Computed values

Compound; Symmetry; Method; Cell volume V [Å³]; Number of formula units Z; Volume per atom [Å³]
SnGe2C; P3m1; rev-vdW-DF2; 76.58; 1; 19.15